DFT results

compound; space group; case; method; remark; result
Ag8Zn4In intermetallic; C2/m; -; r²SCAN; -; "Vzz(In) -3.99 ×10²¹ V/m²; quadrupole asymmetry parameter for indium 0.33; unsigned quadrupole coupling constant (QCC) of In 74.6 MHz; maximum indium nuclear quadrupole resonance (NQR) frequency 12.3 MHz"
SnS2 (tin sulfide); Pbcn; -; r²SCAN; -; lowest zone-center optical phonon frequency (negative if imaginary) 51.43 cm^-1
Ti3RhC (titanium rhodium carbide); Cmcm; -; r²SCAN; -; "3d-projected electron count per Ti site in the occupied bands 2.8; Ti 3d-band center vs. EF (occupied states) -2.09 eV; 4d-projected electron count per Rh site in the occupied bands 8.3; Rh 4d-band center vs. EF (occupied states) -3.06 eV; 2p-projected electron count per C site in the occupied bands 3.4; C 2p-band center vs. EF (occupied states) -3.49 eV"
HfO2; Pca21; O vacancy, site 4a at 0.13 0.43 0.36; r2SCAN with HSE06 band edges; further charges may be stable; "(2+/+) level relative to the valence band maximum 3.59 eV; (2+/+) level's depth below the conduction band minimum 2.49 eV; (+/0) level relative to the valence band maximum 4.10 eV; (+/0) level's depth below the conduction band minimum 1.98 eV"
Cu2CoBr4 (copper cobalt bromide); I-42m; -; r2SCAN+U+rVV10; -; "elastic stiffness C11 38.0 GPa; elastic stiffness C12 23.8 GPa; elastic stiffness C13 25.7 GPa; elastic stiffness C33 37.3 GPa; elastic stiffness C44 17.9 GPa; elastic stiffness C66 15.7 GPa"
palmierite-type Sr3V2O8; -; CB electrons; HSE06 + SOC; -; "900 K Seebeck coefficient when doped to 1e+18 carriers per cubic centimeter -794 uV/K; 900 K Seebeck coefficient when doped to 1e+19 carriers per cubic centimeter -595 uV/K; 900 K Seebeck coefficient when doped to 1e+20 carriers per cubic centimeter -397 uV/K; 900 K Seebeck coefficient when doped to 1e+21 carriers per cubic centimeter -201 uV/K"
Y3AlO6 (yttrium aluminum oxide); Cmc2_1; -; r²SCAN; -; "largest squared electromechanical coupling factor for thickness-shear vibration 1.5 %; maximum e31,f of a clamped film 0.46 C m⁻²; maximum thin-film energy harvesting figure of merit 1.8 GPa"
Ba5Ta4O15; P-3m1; Mo on Ta's site, site 2c at 0 0 0.31, in the growth that favours it most; r2SCAN with HSE06 band edges; -; defect formation energy at mid-gap -1.14 eV
ZnSe2O5; Pbcn; interstitial hydrogen, at the chemical potentials of the host's decomposition phases; r2SCAN with HSE06 band edges; -; defect formation energy at mid-gap 1.22 eV
Nb2Mo8Ga intermetallic; C2/m; -; r²SCAN; -; "Nb 4d PDOS at EF (states/eV/Nb atom) 0.54; Mo 4d PDOS at EF (states/eV/Mo atom) 0.60; Ga 4s PDOS at EF (states/eV/Ga atom) 0.022; Ga 4p PDOS at EF (states/eV/Ga atom) 0.27"
C49-TiSi2/6H-SiC(000-1) stack; -; -; r²SCAN; -; specific interfacial energy 1.69 J m-2
orthorhombic CuS; Cmcm; holes; r2SCAN + SOC; The undoped crystal's own electrons and holes change the coefficient by 10 μV/K or more up to 10²¹ per cm³ at 300 K, up to 10²¹ at 600 K and up to 10²¹ at 900 K, and the second set's often at heavier doping and lower temperature too. Those values hang on the overlap, and on giving electrons and holes the same relaxation time. r2SCAN can close a real gap. HSE06 gives these bands no gap; "300 K Seebeck coefficient when doped to 1e+18 carriers per cubic centimeter 8 uV/K; 300 K Seebeck coefficient when doped to 1e+19 carriers per cubic centimeter 8 uV/K; 300 K Seebeck coefficient when doped to 1e+20 carriers per cubic centimeter 8 uV/K; 300 K Seebeck coefficient when doped to 1e+21 carriers per cubic centimeter 7 uV/K"
SmMgIn intermetallic; P-62m; -; r²SCAN; -; ΔHf -0.5 eV/atom
Ruddlesden–Popper Sr3Ti2O7; I4/mmm; nitrogen substituting for oxygen, Wyckoff site 8g, x = 0, y = 0.5, z = 0.1; r2SCAN with HSE06 band edges; -; "number of unpaired electrons (q = +3) 2; number of unpaired electrons (q = +2) 1; number of unpaired electrons (q = +1) 0.00; number of unpaired electrons (q = -1) 0.00"
layered perovskite Ca3Ti2O7; -; -; r²SCAN; -; "minimum Ti–O interatomic distance 1.92 Å; minimum Ca–O interatomic distance 2.28 Å"
MnSc2O (manganese scandium oxide); R3m; -; r²SCAN; -; lowest zone-center optical phonon frequency (negative if imaginary) 122.8 cm^-1
barite (BaSO4); -; oxygen vacancy defect, Wyckoff 8d, x = 0.08, y = 0.03, z = 0.81; r2SCAN with HSE06 band edges; -; "number of unpaired electrons (q = +2) 0.00; number of unpaired electrons (q = +1) 1; number of unpaired electrons (q = 0) 0.00"
AuInSTe; R3m; -; WC; -; density of states N(E) averaged over approximately EF ± 0.2 eV 0.307 states/eV per atom
CaMg8 intermetallic; I4/mmm; lithium substituting for magnesium (next to 1 Ca and 11 Mg), 1 of 24 replaced; r²SCAN; -; density of states N(E) averaged over approximately EF ± 0.4 eV 0.453 states/eV per atom
LaB3O6; P21/c; -; r²SCAN; -; bulk modulus K 183 GPa
Ni2RhSe2 (nickel rhodium selenide); P-1; -; r²SCAN; -; "Ni 3d PDOS at EF (states/eV/Ni atom) 0.61; Rh 4d PDOS at EF (states/eV/Rh atom) 0.54; Se 4p PDOS at EF (states/eV/Se atom) 0.27"
FrTl4F5 (francium thallium fluoride); C2/m; -; r²SCAN; -; "6s-projected electron count per Tl site in the occupied bands 1.8; thallium 6s band centre (filled states only, valence band top at zero) -2.76 eV; 6p-projected electron count per Tl site in the occupied bands 0.5; thallium 6p band centre (filled states only, valence band top at zero) -3.04 eV; 2p-projected electron count per F site in the occupied bands 5.7; fluorine 2p band centre (filled states only, valence band top at zero) -2.38 eV"
Ca2VN3 (calcium vanadium nitride); Cmce; -; r²SCAN; -; density ρ 3.41 g/cm³
CoMnN2; P-4m2; -; GGA-PBEsol; -; "rigidity modulus 65 GPa; Young's modulus (Y) 182 GPa"